First-principles data

| Compound | Symmetry | Method | Result |
|---|---|---|---|
| CeAgF5 | C2/c, monoclinic | r²SCAN shifted to the HSE06 gap | calculated energy difference ΔE (absorption onset minus band gap) 0.17 eV; photon energy at which the direct absorption coefficient reaches 10 μm⁻¹ 2.70 eV; α at 589 nm (direct transitions only) 0.00 per μm; maximum theoretical PV efficiency for a 0.5-micrometer-thick absorber (direct absorption only) 10.0 % |
| YBiTe3 | P21/m, monoclinic | r²SCAN+rVV10 shifted to the HSE06 gap | calculated energy difference ΔE (absorption onset minus band gap) 0.26 eV; photon energy at which the direct absorption coefficient reaches 10 μm⁻¹ 2.04 eV; α at 589 nm (direct transitions only) 12 per μm; maximum theoretical PV efficiency for a 0.5-micrometer-thick absorber (direct absorption only) 23.1 % |
| CaFe4(PO4)4 | P1, triclinic | r²SCAN+U shifted to the HSE06 gap | calculated energy difference ΔE (absorption onset minus band gap) 0.22 eV; photon energy at which the direct absorption coefficient reaches 10 μm⁻¹ 4.13 eV; α at 589 nm (direct transitions only) 1.6 per μm; maximum theoretical PV efficiency for a 0.5-micrometer-thick absorber (direct absorption only) 10.4 % |
| Na2AgICl6 | P1, triclinic | r²SCAN+rVV10 shifted to the HSE06 gap | calculated energy difference ΔE (absorption onset minus band gap) 0.02 eV; photon energy at which the direct absorption coefficient reaches 10 μm⁻¹ 1.86 eV; maximum theoretical PV efficiency for a 0.5-micrometer-thick absorber (direct absorption only) 26.5 % |
| ZnMn2O4 | Cm, monoclinic | r²SCAN+U shifted to the HSE06 gap | calculated energy difference ΔE (absorption onset minus band gap) 0.32 eV; photon energy at which the direct absorption coefficient reaches 10 μm⁻¹ 3.03 eV; α at 589 nm (direct transitions only) 0.00 per μm; maximum theoretical PV efficiency for a 0.5-micrometer-thick absorber (direct absorption only) 13.1 % |
| Na4LiBiO5 | C2/m, monoclinic | r²SCAN shifted to the HSE06 gap | calculated energy difference ΔE (absorption onset minus band gap) 0.61 eV; photon energy at which the direct absorption coefficient reaches 10 μm⁻¹ 3.44 eV; α at 589 nm (direct transitions only) 0.00 per μm; maximum theoretical PV efficiency for a 0.5-micrometer-thick absorber (direct absorption only) 3.4 % |
| Cs2(O2)Br | C2/m, monoclinic | r²SCAN+rVV10 shifted to the HSE06 gap | calculated energy difference ΔE (absorption onset minus band gap) 1.51 eV; photon energy at which the direct absorption coefficient reaches 10 μm⁻¹ 6.55 eV; α at 589 nm (direct transitions only) 0.00 per μm; maximum theoretical PV efficiency for a 0.5-micrometer-thick absorber (direct absorption only) 0.3 % |
| Li4Y3PuTe8 | R-3m | r²SCAN+rVV10 shifted to the HSE06 gap | calculated energy difference ΔE (absorption onset minus band gap) 0.14 eV; photon energy at which the direct absorption coefficient reaches 10 μm⁻¹ 2.73 eV; α at 589 nm (direct transitions only) 5.2 per μm; maximum theoretical PV efficiency for a 0.5-micrometer-thick absorber (direct absorption only) 28.7 % |
| SbPoCl | P63mc, hexagonal | r²SCAN+rVV10 shifted to the HSE06 gap | calculated energy difference ΔE (absorption onset minus band gap) 0.68 eV; photon energy at which the direct absorption coefficient reaches 10 μm⁻¹ 2.10 eV; α at 589 nm (direct transitions only) 10 per μm; maximum theoretical PV efficiency for a 0.5-micrometer-thick absorber (direct absorption only) 17.3 % |
| Sr3CeTh2As6 | C2/m, monoclinic | r²SCAN+rVV10 shifted to the HSE06 gap | calculated energy difference ΔE (absorption onset minus band gap) 0.58 eV; photon energy at which the direct absorption coefficient reaches 10 μm⁻¹ 1.60 eV; α at 589 nm (direct transitions only) 33 per μm; maximum theoretical PV efficiency for a 0.5-micrometer-thick absorber (direct absorption only) 16.7 % |
| C21H14NOP | P21, monoclinic | r²SCAN+rVV10 shifted to the HSE06 gap | calculated energy difference ΔE (absorption onset minus band gap) 0.02 eV; photon energy at which the direct absorption coefficient reaches 10 μm⁻¹ 3.12 eV; α at 589 nm (direct transitions only) 0.00 per μm; maximum theoretical PV efficiency for a 0.5-micrometer-thick absorber (direct absorption only) 2.4 % |
| ilmenite-type MnSnO3 | - | r²SCAN+U shifted to the HSE06 gap | calculated energy difference ΔE (absorption onset minus band gap) 0.64 eV; photon energy at which the direct absorption coefficient reaches 10 μm⁻¹ 4.57 eV; α at 589 nm (direct transitions only) 0.00 per μm; maximum theoretical PV efficiency for a 0.5-micrometer-thick absorber (direct absorption only) 5.7 % |
| Ag2CdGeS4 | I-42m, tetragonal | r²SCAN shifted to the HSE06 gap | calculated energy difference ΔE (absorption onset minus band gap) 0.04 eV; photon energy at which the direct absorption coefficient reaches 10 μm⁻¹ 2.90 eV; α at 589 nm (direct transitions only) 3.4 per μm; maximum theoretical PV efficiency for a 0.5-micrometer-thick absorber (direct absorption only) 27.6 % |
| AgUI6 | P-31m, trigonal | r²SCAN+rVV10 shifted to the HSE06 gap | calculated energy difference ΔE (absorption onset minus band gap) 0.11 eV; photon energy at which the direct absorption coefficient reaches 10 μm⁻¹ 1.80 eV; α at 589 nm (direct transitions only) 7.8 per μm; maximum theoretical PV efficiency for a 0.5-micrometer-thick absorber (direct absorption only) 29.6 % |
| CuAlGeSe4 | I-4, tetragonal | r²SCAN shifted to the HSE06 gap | calculated energy difference ΔE (absorption onset minus band gap) 0.07 eV; photon energy at which the direct absorption coefficient reaches 10 μm⁻¹ 2.47 eV; α at 589 nm (direct transitions only) 0.63 per μm; maximum theoretical PV efficiency for a 0.5-micrometer-thick absorber (direct absorption only) 19.2 % |
| Sr2In3PaSe6 | C2/m, monoclinic | r²SCAN+rVV10 shifted to the HSE06 gap | calculated energy difference ΔE (absorption onset minus band gap) 0.55 eV; photon energy at which the direct absorption coefficient reaches 10 μm⁻¹ 2.55 eV; α at 589 nm (direct transitions only) 0.20 per μm; maximum theoretical PV efficiency for a 0.5-micrometer-thick absorber (direct absorption only) 13.7 % |
| KCe2CuS4 | Cmcm, orthorhombic | r²SCAN shifted to the HSE06 gap | calculated energy difference ΔE (absorption onset minus band gap) 0.68 eV; photon energy at which the direct absorption coefficient reaches 10 μm⁻¹ 4.18 eV; α at 589 nm (direct transitions only) 0.15 per μm; maximum theoretical PV efficiency for a 0.5-micrometer-thick absorber (direct absorption only) 11.7 % |
| KCaCo2Cl8 | P-1, triclinic | r²SCAN+U+rVV10 shifted to the HSE06 gap | calculated energy difference ΔE (absorption onset minus band gap) 0.04 eV; photon energy at which the direct absorption coefficient reaches 10 μm⁻¹ 0.47 eV; α at 589 nm (direct transitions only) 5.0 per μm; maximum theoretical PV efficiency for a 0.5-micrometer-thick absorber (direct absorption only) 7.9 % |
| CaAgGe2O6 | C2/c, monoclinic | r²SCAN shifted to the HSE06 gap | calculated energy difference ΔE (absorption onset minus band gap) 0.10 eV; photon energy at which the direct absorption coefficient reaches 10 μm⁻¹ 2.50 eV; α at 589 nm (direct transitions only) 0.69 per μm; maximum theoretical PV efficiency for a 0.5-micrometer-thick absorber (direct absorption only) 16.7 % |
| Cs3LaNp2Se6 | C2/m, monoclinic | r²SCAN+rVV10 shifted to the HSE06 gap | calculated energy difference ΔE (absorption onset minus band gap) 0.21 eV; photon energy at which the direct absorption coefficient reaches 10 μm⁻¹ 2.37 eV; α at 589 nm (direct transitions only) 6.1 per μm; maximum theoretical PV efficiency for a 0.5-micrometer-thick absorber (direct absorption only) 22.2 % |
| Ce2I3Cl2 | C2/m, monoclinic | r²SCAN+U shifted to the HSE06 gap | calculated energy difference ΔE (absorption onset minus band gap) 0.01 eV; photon energy at which the direct absorption coefficient reaches 10 μm⁻¹ 0.98 eV; α at 589 nm (direct transitions only) 1.5 per μm; maximum theoretical PV efficiency for a 0.5-micrometer-thick absorber (direct absorption only) 26.3 % |
| TlCeCu2F8 | I422, tetragonal | r²SCAN+U shifted to the HSE06 gap | calculated energy difference ΔE (absorption onset minus band gap) 0.02 eV; photon energy at which the direct absorption coefficient reaches 10 μm⁻¹ 1.93 eV; α at 589 nm (direct transitions only) 50 per μm |
| Sr3BiAs | Pmmn | r²SCAN shifted to the HSE06 gap+SOC | calculated energy difference ΔE (absorption onset minus band gap) 0.27 eV; photon energy at which the direct absorption coefficient reaches 10 μm⁻¹ 1.66 eV; α at 589 nm (direct transitions only) 23 per μm; maximum theoretical PV efficiency for a 0.5-micrometer-thick absorber (direct absorption only) 24.1 % |
| Sr11InP9 | Iba2 | r²SCAN+rVV10 shifted to the HSE06 gap | calculated energy difference ΔE (absorption onset minus band gap) 0.11 eV; photon energy at which the direct absorption coefficient reaches 10 μm⁻¹ 2.34 eV; α at 589 nm (direct transitions only) 0.50 per μm; maximum theoretical PV efficiency for a 0.5-micrometer-thick absorber (direct absorption only) 19.2 % |